cubic GaP
functional: AMSET in r2SCAN
mobility of electrons at 300 K: 364 cm²/(V s)
mobility of holes at 300 K: 203 cm²/(V s)
expt.: electron mobility = 160 cm²/(V s) (zincblende, 300 K, donor density about 1e17 cm-3), hole mobility = 150 cm²/(V s) (298 K)